Calculated properties

With DFT-r2SCAN, we obtain for La$_2$Au$_4$Zn$_5$ [#69] a cell volume of 885.3 Å³ and a number of atoms in the cell of 44.
Calculations on CuZnHgBS$_4$ [#82] with BEEF-vdW yield a conventional cell volume (16 atoms) of 298.3 Å³.
Calculations on Cu2ZnAlTe4 [Fmm2] with DFT-r2SCAN yield a cell volume of 865.9 Å³ and a number of formula units Z of 4.
With MACE-MPA-0 (machine-learned potential), we obtain for Nb$_8$BC$_3$ [#12] a cell volume of 340.2 Å³, a number of formula units Z of 2 and a volume per atom of 14.17 Å³.
Calculations on CdP$_2$ [#98] with DFT (LDA) yield a unit cell volume of 250.9 Å³ and a number of atoms in the cell of 12.
With r²SCAN+D3(BJ), we obtain for CaYAu2Sn2 [P-3m1] a unit cell volume of 141.5 Å³ and a number of formula units Z of 1.
With DFT-PBEsol, we obtain for Al$_3$Ta$_2$N$_3$O$_4$ [#119] a unit cell volume of 281.6 Å³, a number of formula units Z of 2 and a volume per atom of 11.73 Å³.
With HSE06+D3(BJ), we obtain for NOBr [#62] a volume of the unit cell of 253.2 Å³, a number of atoms in the cell of 12 and a volume per atom of 21.10 Å³.
Calculations on SrB4O7 [Pmn21] with r²SCAN+rVV10 yield a cell volume (24 atoms) of 199.2 Å³.
With DFT-PBE, we obtain for Ga$_2$O$_2$Se [#139] a cell volume V of 139.4 Å³ and a number of formula units Z of 2.
Calculations on ordered W$_{0.75}$Mo$_{0.25}$Si$_2$ [#12] with DFT-PBEsol yield a unit cell volume of 320.6 Å³ and a number of atoms in the cell of 24.
With r²SCAN+rVV10, we obtain for Tl$_2$HgGe$_2$Cl$_6$ [#2] a unit cell volume of 318.9 Å³ and a number of formula units Z of 1.